Fm-3m Ir(111) on Fm-3m LaTe(100) by r2SCAN+rVV10 → ideal work of separation (W_sep) 2.61 J m-2, shortest interatomic distance across the interface 2.72 angstrom, junction contact potential 2.83 eV
La(111)–CaO(001) interface by r2SCAN+rVV10 (remark: this method failed a lab check: a work of adhesion's change between two substrates) → separation work 0.870 J m-2, adhesion work (no more than twice the surface energy of the metal) 0.875 J m-2, equilibrium wetting angle θeq 88.5 deg